Calculated properties

compound  space group  functional  ΔEf [eV atom⁻¹]
Pt4Se3S  I-42m  r²SCAN  -0.4